Computed values

Within r2SCAN, orthorhombic VMo2B4 (Immm, No. 71) is found to have an abs. cross section per particle volume (small sphere in water, 400–700 nm) of 17 μm²/μm³ and an abs. cross section per particle volume (small sphere in water, 700–1350 nm) of 3.7 μm²/μm³. Within r2SCAN, FeRhCu2 (I-4m2) is found to have an abs. cross section per particle volume (small sphere in water, 400–700 nm) of 12 μm²/μm³ and an abs. cross section per particle volume (small sphere in water, 700–1350 nm) of 4.1 μm²/μm³. orthorhombic ScZrPt4Si2 (Amm2, No. 38) was studied in r2SCAN, where its abs. cross section per particle volume (small sphere in water, 400–700 nm) equals 9.8 μm²/μm³ and its abs. cross section per particle volume (small sphere in water, 700–1350 nm) equals 3.9 μm²/μm³. Within r2SCAN, orthorhombic Y2Ni3Al5 (Cmc21, No. 36) is found to have an abs. cross section per particle volume (small sphere in water, 400–700 nm) of 16 μm²/μm³ and an abs. cross section per particle volume (small sphere in water, 700–1350 nm) of 6.0 μm²/μm³. orthorhombic Sr2Pt3Si5 (Ibam, No. 72) was studied in r2SCAN, where its abs. cross section per particle volume (small sphere in water, 400–700 nm) equals 20 μm²/μm³ and its abs. cross section per particle volume (small sphere in water, 700–1350 nm) equals 6.6 μm²/μm³. Within r2SCAN, orthorhombic ordered LaHf0.5Zr0.5Pt (Ibam, No. 72) is found to have an abs. cross section per particle volume (small sphere in water, 400–700 nm) of 18 μm²/μm³ and an abs. cross section per particle volume (small sphere in water, 700–1350 nm) of 6.1 μm²/μm³. Ni2PdGa3 (P4/mmm) was studied in r2SCAN, where its abs. cross section per particle volume (small sphere in water, 400–700 nm) equals 22 μm²/μm³ and its abs. cross section per particle volume (small sphere in water, 700–1350 nm) equals 9.1 μm²/μm³. tetragonal Nb4WIr5 (P4/mmm, No. 123) was studied in r2SCAN, where its abs. cross section per particle volume (small sphere in water, 400–700 nm) equals 8.3 μm²/μm³ and its abs. cross section per particle volume (small sphere in water, 700–1350 nm) equals 6.2 μm²/μm³. Within r²SCAN+rVV10, monoclinic Y6Ge3TeS2 (C2/m, No. 12) is found to have an abs. cross section per particle volume (small sphere in water, 400–700 nm) of 16 μm²/μm³ and an abs. cross section per particle volume (small sphere in water, 700–1350 nm) of 6.7 μm²/μm³. Ag5MgS4 (Immm) was studied in r2SCAN, where its abs. cross section per particle volume (small sphere in water, 400–700 nm) equals 5.6 μm²/μm³ and its abs. cross section per particle volume (small sphere in water, 700–1350 nm) equals 11 μm²/μm³. tetragonal SrCu6Si2 (P4/mmm, No. 123) was studied in r2SCAN, where its abs. cross section per particle volume (small sphere in water, 400–700 nm) equals 21 μm²/μm³ and its abs. cross section per particle volume (small sphere in water, 700–1350 nm) equals 5.9 μm²/μm³. hexagonal MnCoAs (P-62m, No. 189) was studied in r2SCAN, where its abs. cross section per particle volume (small sphere in water, 400–700 nm) equals 15 μm²/μm³ and its abs. cross section per particle volume (small sphere in water, 700–1350 nm) equals 5.5 μm²/μm³. orthorhombic MnRu3Al2 (Cmmm, No. 65) was studied in r2SCAN, where its abs. cross section per particle volume (small sphere in water, 400–700 nm) equals 13 μm²/μm³ and its abs. cross section per particle volume (small sphere in water, 700–1350 nm) equals 5.2 μm²/μm³. Ti3Mo2Pd (P4/mmm) was studied in r2SCAN, where its abs. cross section per particle volume (small sphere in water, 400–700 nm) equals 13 μm²/μm³ and its abs. cross section per particle volume (small sphere in water, 700–1350 nm) equals 3.7 μm²/μm³. Within r2SCAN, Mg2Ag4Zn (Cmmm) is found to have an abs. cross section per particle volume (small sphere in water, 400–700 nm) of 20 μm²/μm³ and an abs. cross section per particle volume (small sphere in water, 700–1350 nm) of 1.6 μm²/μm³. Within r2SCAN, hexagonal ordered Ta2Sn0.5Ge0.5C (P-6m2, No. 187) is found to have an abs. cross section per particle volume (small sphere in water, 400–700 nm) of 15 μm²/μm³ and an abs. cross section per particle volume (small sphere in water, 700–1350 nm) of 4.6 μm²/μm³.